Calculated properties

r2SCAN gives SrAlO(BO3) [Pnma, #62] a volume of the unit cell of 308.8 Å³, a number of formula units Z of 4 and a volume per atom of 11.03 Å³.
PBEsol predicts that MgZnTe2 [P-4m2, #115] has a cell volume V of 122.0 Å³ and a number of formula units Z of 1.
r2SCAN gives HfTa6Fe8Sb7 [R3, #146] a volume of the unit cell (hexagonal axes, Z = 3) of 1117 Å³.
rVV10 predicts that Ge2Ga2Se5 [P-3m1, #164] has a cell volume V (9 atoms) of 208.9 Å³ and a volume per atom of 23.22 Å³.